LaGaAsF [P4/nmm]
functional: DFT (PBEsol)
conventional cell volume: 159.3 Å³
number of formula units Z: 2
volume per atom: 19.91 Å³

ordered Cs₀.₅K₁.₅Se [Pmc2₁]
functional: r²SCAN+rVV10
conventional cell volume: 426.4 Å³
number of atoms in the cell: 12

Fe₂Pd₂Al intermetallic [R3̄m]
functional: r²SCAN+rVV10
conventional cell volume (hexagonal axes, Z = 3): 202.3 Å³

LiFeSbO₄ [Pnma]
functional: DFT (PBEsol)
remark: not the ground state
conventional cell volume: 330.7 Å³
number of formula units Z: 4
volume per atom: 11.81 Å³

CuTi₂As₃ (copper titanium arsenide) [P4̄m2]
functional: PET-OMat-S (machine-learned potential)
conventional cell volume (6 atoms): 97.86 Å³
volume per atom: 16.31 Å³

SrLiIn2Sn [I4mm]
functional: r²SCAN+SOC
conventional cell volume: 266.1 Å³
number of atoms in the cell: 10

NbWAl intermetallic [Imma]
functional: HSEsol
conventional cell volume: 193.7 Å³
number of atoms in the cell: 12
volume per atom: 16.14 Å³

CsNiO₂ (cesium nickel oxide) [P1]
functional: r²SCAN+U
conventional cell volume (Z = 5): 423.2 Å³

rock-salt ZrN [Fm-3m]
functional: optB86b-vdW
conventional cell volume (Z = 4): 95.96 Å³

MnCu4In [F-43m]
functional: hybrid DFT (HSE06)
conventional cell volume: 345.4 Å³
number of formula units Z: 4
volume per atom: 14.39 Å³

Mg₅S₂Se₂Te [Imm2]
functional: DFT (PBEsol)
conventional cell volume: 516.5 Å³
number of formula units Z: 2

SrCl₄ (strontium chloride) [P1̄]
functional: MACE-MPA-0 (machine-learned potential)
conventional cell volume: 331.2 Å³
number of atoms in the cell: 10